Calculations on hafnium lead carbide (P6_3/mmc, hexagonal) (spin-orbit: if heavy) with the Boltzmann equation for a metal (on r2SCAN's electron-phonon coupling, with PBEsol's spin-orbit correction) yield a phonon-limited electrical resistivity at 300 K (r2SCAN, including any spin-orbit correction) of 19.48 uOhm cm, a minimum over directions of the phonon-limited resistivity ρ at 300 K (r2SCAN, with SOC correction if any) of 13.89 uOhm cm, a resistivity along the most resistive direction divided by that along the least resistive (r²SCAN, any spin-orbit correction included) of 7.14, an electron MFP at 300 K (r²SCAN, incl. SOC correction if any) of 7.6 nm, a Drude scattering time τ at 300 K of 10.2 fs and a r2SCAN resistivity of a square wire of width 8 nm at 300 K, including any spin-orbit correction of 22.6 uOhm cm.